Simulation summary

BaNi3P7 (Imm2) by r²SCAN => cell volume 420.2 Å³, number of formula units Z 2
rhombohedral TiZr$_2$I$_6$ (R-3m) by r2SCAN+rVV10 => cell volume (hexagonal axes) 844.6 Å³, number of formula units Z 3
monoclinic Cd$_3$HgLi$_8$Cl$_{16}$ (P2/m) by r2SCAN+rVV10 => cell volume 593.0 Å³, number of formula units Z 1
cubic lithium (Fm-3m) by r2SCAN+rVV10 => cell volume 83.72 Å³, number of atoms in the cell 4, volume per atom 20.93 Å³
cubic InAg$_2$La (Fm-3m) by PBE => cell volume (16 atoms) 381.4 Å³
triclinic C$_{16}$H$_{10}$CdN$_4$O$_2$ (P-1) by r2SCAN+D3(BJ) => cell volume (33 atoms) 330.3 Å³
Ga2Al2In3P7 (Imm2) by SevenNet-0 (machine-learned potential) => cell volume 645.0 Å³, number of formula units Z 2, volume per atom 23.03 Å³
orthorhombic CuIrHf (Cmcm) by r²SCAN => cell volume 192.8 Å³, number of atoms in the cell 12
tetragonal V$_2$Ba$_2$Se$_2$OF$_2$ (I4/mmm) by r²SCAN (remark: not the ground state) => cell volume 349.1 Å³, number of formula units Z 2
hexagonal Co$_3$Ta$_4$ (P6/mmm) by WC => cell volume 99.21 Å³, number of atoms in the cell 7
ScCu3 (Pm-3m) by r²SCAN => cell volume 57.12 Å³, number of formula units Z 1, volume per atom 14.28 Å³
α-cristobalite-like carbon dioxide by PBE => cell volume 93.41 Å³, number of atoms in the cell 12